First-principles data

Formula & Space group & Theory & Result \\
\hline
La6As3Te2Se & C2/m & r2SCAN+rVV10 & reflectance at a wavelength of 450 nm 28 %; reflectance at a wavelength of 550 nm 27 %; reflectance at a wavelength of 633 nm 20 %; reflectance at a wavelength of 650 nm 18 % \\
K2GeCl6 & I4/m & MS-B86bl & formation enthalpy -1.33 eV/atom \\